{"compound": "Fd-3m YPt2(111) on Pmn21 Te2SO7(110)", "method": "r2SCAN+rVV10", "shortest distance across [Å]": 2.10, "interface dipole [eV]": -1.05}